Calculated properties

Calculations on Ag8In3Sn (R3m) (+3% uniaxial strain along [0001], other dimensions held) with HSE12 yield a calculated E_gap of 0.00 eV. Calculations on C on As's site in CdSiAsP (I212121) (in the growth that favours it most) with r2SCAN with HSE06 band edges (remark: further charges may be stable) yield a defect formation energy at mid-gap of 1.98 eV.